First-principles data

r2SCAN meta-GGA predicts that the Y-Mg-Pd-Ag compound Y3Mg3Pd2Ag (P-62m) has an electric field gradient (EFG) Vzz at yttrium nuclei of 3.30 ×10²¹ V/m², an Y quadrupolar asymmetry parameter ηQ of 0.48, an electric field gradient (EFG) Vzz at magnesium nuclei of 0.15 ×10²¹ V/m², a Mg quadrupolar asymmetry parameter ηQ of 0.92, an absolute value of eQV_zz/h at the magnesium nucleus of 0.711 MHz and a highest pure quadrupole resonance frequency of magnesium of 0.190 MHz.
r2SCAN+rVV10 with HSE06 band edges predicts that silver(111)/berlinite-type gallium phosphate (01−12) has an n-type SBH of 2.53 eV.
r2SCAN meta-GGA gives the Sr-Ir-Pd-Ga compound SrIrPd2Ga4 (R-3m) a Pd–Ga nearest-neighbor distance of 2.59 Å, an Ir–Ga nearest-neighbor distance of 2.61 Å and a Sr–Ga nearest-neighbor distance of 3.23 Å.
r2SCAN meta-GGA gives Al1 Cu2 O7 Sr2 Y1 (Ima2) (temperature: 600 K) a median speed of heat-carrying phonons along the highest-κ direction of 2.2 km s⁻¹ and a median phonon scattering time for heat-carrying modes in the direction of best heat conduction of 0.71 ps.
r2SCAN+rVV10 predicts that the Ce-Pt-Ga compound CePtGa (Pnma) has a volume of 20.4 A^3/atom.
r2SCAN meta-GGA gives the La-Ni-Pd-Sn compound La2NiPd3Sn4 (P-4m2) an intensity reflection coefficient at 450 nm of 36 %, an intensity reflection coefficient at 550 nm of 50 %, an intensity reflection coefficient at 633 nm of 55 % and an intensity reflection coefficient at 650 nm of 55 %.
r2SCAN meta-GGA gives CaLa2SnO6 (calcium lanthanum tin oxide) (R-3) an electron effective mass of 0.89 m0.
r2SCAN meta-GGA predicts that ordered Ga0.375Al0.625As (Cm) (ε = +2.25% along [001], all other strain components zero) has a theoretical minimum vertical band gap of 1.300 eV.
r2SCAN meta-GGA gives MgCd2Te3 (magnesium cadmium telluride) (Pm) an E_f of -0.73 eV per atom.
HSE06 hybrid DFT gives a (010)-oriented surface of Ag-Al compound Ag2Al (P2_1/m) (film thickness 8.9 Å) (remark: doubtful: it includes the strain energy of another functional's geometry) a γ_surf of 0.99 J m-2.
r2SCAN meta-GGA gives Hf5Ga2Sb (hafnium gallium antimonide) (I4/mcm) a density of states at the Fermi level of 0.86 per eV per atom.
r2SCAN meta-GGA gives the Hf-Ni-Ru compound Hf3NiRu2 (P4/mmm) an electronic density of states N(EF) with SO coupling of 0.41 per eV per atom and a cohesion energy calculated with SO coupling of 6.50 eV per atom.